Computed values

crystal	symmetry	functional	result
Mn5Pd10In4Sb	R-3m, #166	r2SCAN	E above hull 12 meV atom⁻¹; cohesive energy (E_coh) 4.01 eV atom⁻¹; DOS at the Fermi level 0.40 per eV per atom; unrenormalized Sommerfeld coefficient γ0 18.8 mJ/(mol K²); ρ 9.79 g cm⁻³; formation energy with SOC -0.537 eV atom⁻¹
Nb2V4Au3C3	C2/c, #15	r2SCAN	E above hull 16 meV atom⁻¹; cohesive energy (E_coh) 5.84 eV atom⁻¹; DOS at the Fermi level 0.71 per eV per atom; unrenormalized Sommerfeld coefficient γ0 20.2 mJ/(mol K²); ρ 10.63 g cm⁻³; formation energy with SOC -0.464 eV atom⁻¹
GaHf3N2	P63/mmc, #194	r2SCAN	E above hull 52 meV atom⁻¹; cohesive energy (E_coh) 6.68 eV atom⁻¹; DOS at the Fermi level 0.36 per eV per atom; unrenormalized Sommerfeld coefficient γ0 5.10 mJ/(mol K²); ρ 12.44 g cm⁻³; formation energy with SOC -1.425 eV atom⁻¹
V8Pt	I4/mmm, #139	r2SCAN	E above hull 24 meV atom⁻¹; cohesive energy (E_coh) 5.01 eV atom⁻¹; DOS at the Fermi level 0.99 per eV per atom; unrenormalized Sommerfeld coefficient γ0 20.88 mJ/(mol K²); ρ 8.31 g cm⁻³; formation energy with SOC -0.233 eV atom⁻¹
Sc5ZrPd4	P4/mmm, #123	r2SCAN	E above hull 27 meV atom⁻¹; cohesive energy (E_coh) 4.94 eV atom⁻¹; DOS at the Fermi level 0.70 per eV per atom; unrenormalized Sommerfeld coefficient γ0 16.5 mJ/(mol K²); ρ 6.47 g cm⁻³
Ca2Pt3Zn	R-3m, #166	r2SCAN	E above hull 0.0 meV atom⁻¹; cohesive energy (E_coh) 4.76 eV atom⁻¹; DOS at the Fermi level 0.29 per eV per atom; unrenormalized Sommerfeld coefficient γ0 4.14 mJ/(mol K²); ρ 11.02 g cm⁻³; formation energy with SOC -0.956 eV atom⁻¹
CaYPdAu	F-43m	r2SCAN	E above hull 70 meV atom⁻¹; cohesive energy (E_coh) 4.25 eV atom⁻¹; DOS at the Fermi level 0.55 per eV per atom; unrenormalized Sommerfeld coefficient γ0 5.20 mJ/(mol K²); ρ 8.12 g cm⁻³; formation energy with SOC -0.826 eV atom⁻¹
Zr3Ti2Si3	P63/mcm, #193	r2SCAN	E above hull 0.0 meV atom⁻¹; cohesive energy (E_coh) 5.95 eV atom⁻¹; DOS at the Fermi level 0.40 per eV per atom; unrenormalized Sommerfeld coefficient γ0 7.60 mJ/(mol K²); ρ 5.37 g cm⁻³
Mn2CuZn12	Pmmm, #47	r2SCAN	E above hull 80 meV atom⁻¹; cohesive energy (E_coh) 1.87 eV atom⁻¹; DOS at the Fermi level 0.30 per eV per atom; unrenormalized Sommerfeld coefficient γ0 10.8 mJ/(mol K²); ρ 7.20 g cm⁻³
Rh3PtSn2	Pmc21	r2SCAN	E above hull 15 meV atom⁻¹; cohesive energy (E_coh) 5.14 eV atom⁻¹; DOS at the Fermi level 0.59 per eV per atom; unrenormalized Sommerfeld coefficient γ0 8.34 mJ/(mol K²); ρ 12.79 g cm⁻³; formation energy with SOC -0.373 eV atom⁻¹
NbVMn2	Fm-3m, #225	r2SCAN	E above hull 79 meV atom⁻¹; cohesive energy (E_coh) 4.44 eV atom⁻¹; DOS at the Fermi level 0.61 per eV per atom; unrenormalized Sommerfeld coefficient γ0 5.76 mJ/(mol K²); ρ 7.37 g cm⁻³
Cs5NiAs2	Cmcm	r²SCAN+rVV10	E above hull 43 meV atom⁻¹; cohesive energy (E_coh) 2.26 eV atom⁻¹; DOS at the Fermi level 0.10 per eV per atom; unrenormalized Sommerfeld coefficient γ0 1.84 mJ/(mol K²); ρ 4.49 g cm⁻³
ScTa2Fe9	R-3m, #166	r2SCAN	E above hull 29 meV atom⁻¹; cohesive energy (E_coh) 5.22 eV atom⁻¹; DOS at the Fermi level 0.47 per eV per atom; unrenormalized Sommerfeld coefficient γ0 13.2 mJ/(mol K²); ρ 9.34 g cm⁻³; formation energy with SOC -0.062 eV atom⁻¹
Sc4Fe7Ge6	Im-3m, #229	r2SCAN	E above hull 110 meV atom⁻¹; cohesive energy (E_coh) 4.59 eV atom⁻¹; DOS at the Fermi level 0.60 per eV per atom; unrenormalized Sommerfeld coefficient γ0 24.1 mJ/(mol K²); ρ 6.65 g cm⁻³
Zr2CoAs	P21/m	r2SCAN	E above hull 22 meV atom⁻¹; cohesive energy (E_coh) 5.57 eV atom⁻¹; DOS at the Fermi level 0.59 per eV per atom; unrenormalized Sommerfeld coefficient γ0 5.60 mJ/(mol K²); ρ 7.41 g cm⁻³
MgCu3Zn2	P63/mmc, #194	r2SCAN	E above hull 53 meV atom⁻¹; cohesive energy (E_coh) 2.82 eV atom⁻¹; DOS at the Fermi level 0.22 per eV per atom; unrenormalized Sommerfeld coefficient γ0 3.12 mJ/(mol K²); ρ 7.04 g cm⁻³
Ti2WB6	P6/mmm, #191	r2SCAN	E above hull 48 meV atom⁻¹; cohesive energy (E_coh) 6.87 eV atom⁻¹; DOS at the Fermi level 0.27 per eV per atom; unrenormalized Sommerfeld coefficient γ0 5.67 mJ/(mol K²); ρ 7.46 g cm⁻³; formation energy with SOC -0.810 eV atom⁻¹
Sr3Pd2P4	C2/m, #12	r2SCAN	E above hull 0.0 meV atom⁻¹; cohesive energy (E_coh) 4.10 eV atom⁻¹; DOS at the Fermi level 0.35 per eV per atom; unrenormalized Sommerfeld coefficient γ0 7.38 mJ/(mol K²); ρ 5.13 g cm⁻³
ScTa2S6	C2/m, #12	r²SCAN+rVV10	E above hull 23 meV atom⁻¹; cohesive energy (E_coh) 5.78 eV atom⁻¹; DOS at the Fermi level 0.36 per eV per atom; unrenormalized Sommerfeld coefficient γ0 7.56 mJ/(mol K²); ρ 5.35 g cm⁻³; formation energy with SOC -1.407 eV atom⁻¹
Zr11Co4In9	Cmmm, #65	r2SCAN	E above hull 19 meV atom⁻¹; cohesive energy (E_coh) 4.71 eV atom⁻¹; DOS at the Fermi level 0.40 per eV per atom; unrenormalized Sommerfeld coefficient γ0 22.6 mJ/(mol K²); ρ 7.85 g cm⁻³
Pd8Pt2Ge	C2/m	r2SCAN	E above hull 36 meV atom⁻¹; cohesive energy (E_coh) 4.52 eV atom⁻¹; DOS at the Fermi level 1.15 per eV per atom; unrenormalized Sommerfeld coefficient γ0 29.9 mJ/(mol K²); ρ 13.34 g cm⁻³; formation energy with SOC -0.151 eV atom⁻¹
Pd7Zn	Fm-3m	r2SCAN	E above hull 8 meV atom⁻¹; cohesive energy (E_coh) 3.95 eV atom⁻¹; DOS at the Fermi level 1.36 per eV per atom; unrenormalized Sommerfeld coefficient γ0 25.68 mJ/(mol K²); ρ 11.44 g cm⁻³
BaNiRhZn	R3m, #160	r2SCAN	E above hull 29 meV atom⁻¹; cohesive energy (E_coh) 3.67 eV atom⁻¹; DOS at the Fermi level 0.55 per eV per atom; unrenormalized Sommerfeld coefficient γ0 5.16 mJ/(mol K²); ρ 6.84 g cm⁻³
La2Mn2C3	C2/m, #12	r2SCAN	E above hull 84 meV atom⁻¹; cohesive energy (E_coh) 5.52 eV atom⁻¹; DOS at the Fermi level 0.46 per eV per atom; unrenormalized Sommerfeld coefficient γ0 7.63 mJ/(mol K²); ρ 6.65 g cm⁻³
AcRhPbO	P4/nmm, #129	r2SCAN	E above hull 0.0 meV atom⁻¹; cohesive energy (E_coh) 5.44 eV atom⁻¹; DOS at the Fermi level 0.15 per eV per atom; unrenormalized Sommerfeld coefficient γ0 1.36 mJ/(mol K²); ρ 10.3 g cm⁻³; formation energy with SOC -1.789 eV atom⁻¹
Zr5GaSb2	I4/mcm, #140	r2SCAN	E above hull 0.0 meV atom⁻¹; cohesive energy (E_coh) 5.35 eV atom⁻¹; DOS at the Fermi level 0.52 per eV per atom; unrenormalized Sommerfeld coefficient γ0 9.76 mJ/(mol K²); ρ 7.47 g cm⁻³; formation energy with SOC -0.799 eV atom⁻¹
Y4Rh3Zn	Pmmm	r2SCAN	E above hull 18 meV atom⁻¹; cohesive energy (E_coh) 5.03 eV atom⁻¹; DOS at the Fermi level 0.47 per eV per atom; unrenormalized Sommerfeld coefficient γ0 8.88 mJ/(mol K²); ρ 7.39 g cm⁻³
Pd6AuSb	P4/mmm	r2SCAN	E above hull 11 meV atom⁻¹; cohesive energy (E_coh) 4.07 eV atom⁻¹; DOS at the Fermi level 0.69 per eV per atom; unrenormalized Sommerfeld coefficient γ0 13.04 mJ/(mol K²); ρ 12.55 g cm⁻³; formation energy with SOC -0.253 eV atom⁻¹
NiPd2Cu	P4/mmm, #123	r2SCAN	E above hull 43 meV atom⁻¹; cohesive energy (E_coh) 4.21 eV atom⁻¹; DOS at the Fermi level 0.67 per eV per atom; unrenormalized Sommerfeld coefficient γ0 6.36 mJ/(mol K²); ρ 10.63 g cm⁻³
YPd2Ga	R-3m, #166	r2SCAN	E above hull 57 meV atom⁻¹; cohesive energy (E_coh) 4.65 eV atom⁻¹; DOS at the Fermi level 0.49 per eV per atom; unrenormalized Sommerfeld coefficient γ0 4.60 mJ/(mol K²); ρ 8.25 g cm⁻³
Fe2IrPt	Cmmm, #65	r2SCAN	E above hull 13 meV atom⁻¹; cohesive energy (E_coh) 5.79 eV atom⁻¹; DOS at the Fermi level 0.48 per eV per atom; unrenormalized Sommerfeld coefficient γ0 4.56 mJ/(mol K²); ρ 15.22 g cm⁻³; formation energy with SOC -0.249 eV atom⁻¹
TlAgHg2F8	Pmmm, #47	r2SCAN	E above hull 18 meV atom⁻¹; cohesive energy (E_coh) 2.74 eV atom⁻¹; DOS at the Fermi level 0.17 per eV per atom; unrenormalized Sommerfeld coefficient γ0 4.7 mJ/(mol K²); ρ 8.43 g cm⁻³; formation energy with SOC -1.639 eV atom⁻¹